First-principles data

1. Cs2BiBr6 (Fm-3m): r²SCAN+rVV10 formation enthalpy -1.32 eV/atom
2. Y2Al5C5 (P-6m2): GGA-PBEsol formation enthalpy -0.24 eV/atom
3. Sr2MoWO8 (I-4): r2SCAN meta-GGA (remark: doubtful: it includes the strain energy of another functional's geometry) formation enthalpy -2.84 eV/atom
4. MgMn2Pt4Sn (Cmmm): GGA-PBE formation enthalpy -0.51 eV/atom
5. KNaTi2O5 (Cm): r²SCAN+rVV10 formation enthalpy -2.91 eV/atom
6. ordered Sc0.5Ga0.5N (R-3m): PET-OMat-S (machine-learned potential) formation enthalpy -0.98 eV/atom
7. BaCoRuSb2 (I-4m2): GGA-PBEsol formation enthalpy -0.38 eV/atom
8. KSrAu2Sb2 (P-6m2): r²SCAN+rVV10 formation enthalpy -0.72 eV/atom
9. NaYFe2O6 (P21/m): r²SCAN+U formation enthalpy -2.11 eV/atom
10. Mo2O5 (I4_1/amd): r2SCAN meta-GGA formation enthalpy -2.04 eV/atom
11. BaNiPH (P4/mmm): r2SCAN meta-GGA formation enthalpy -0.76 eV/atom
12. AgHg2InSe4 (I-4): r²SCAN+rVV10 formation enthalpy -0.36 eV/atom
13. V3Fe (Pm-3n), spin-restricted: r2SCAN meta-GGA formation enthalpy -0.06 eV/atom
14. ordered TlI0.5Br0.5 (P4/mmm): r²SCAN+rVV10 formation enthalpy -0.83 eV/atom
15. NaSbN2 (I-42d): r2SCAN meta-GGA formation enthalpy 0.06 eV/atom
16. δ-Pd2Al3 (P-3m1): GGA-PBE formation enthalpy -0.77 eV/atom
17. Na5Ni2Sn5As6 (P3m1): r2SCAN meta-GGA formation enthalpy -0.36 eV/atom
18. TiOF2 (Cc): r²SCAN+rVV10 formation enthalpy -3.53 eV/atom
19. PdP3 (Im-3): r2SCAN meta-GGA formation enthalpy -0.29 eV/atom
20. BiPtS (Imma): r2SCAN meta-GGA formation enthalpy -0.39 eV/atom
21. BaFe2S3 (Amm2): r²SCAN+rVV10 formation enthalpy -1.24 eV/atom
22. MgTiS3 (R-3): GGA-PBEsol formation enthalpy -1.33 eV/atom
23. K2Zn3S4 (Ibam): r2SCAN meta-GGA formation enthalpy -1.15 eV/atom
24. Cu2MnSi (I4/mmm): r2SCAN meta-GGA formation enthalpy -0.08 eV/atom